DFT results

When the Ni_Ca defect in SrCa2O3 (No. 164) is calculated with r2SCAN with HSE06 band edges, the emission FWHM at 300 K for hole capture in charge state -1 is 0.74 eV. When B5PBi2Sb2 (No. 119) is calculated with DFT-HSE06 (remark: doubtful: it includes the strain energy of another functional's geometry), the ΔHf is 0.46 eV/atom. We ran DFT-r2SCAN on InAlO3 (No. 161) and found that its unit cell dimension a is 5.141 Å, its cell parameter along the c axis is 13.33 Å, its mass density is 6.196 g/cm3 and its avg. NN distance rNN is 1.929 Å. We ran DFT-r2SCAN on RbAu(SO4)2 (No. 2) and found that its number of electrons in occupied 4p states per Rb atom is 6.0, its DOS-weighted average of E − E_VBM over occupied Rb 4p states is -8.04 eV, its number of electrons in occupied 5d states per Au atom is 8.9, its DOS-weighted average of E − E_VBM over occupied Au 5d states is -3.48 eV, its number of electrons in occupied 3p states per S atom is 1.3 and its DOS-weighted average of E − E_VBM over occupied S 3p states is -6.17 eV.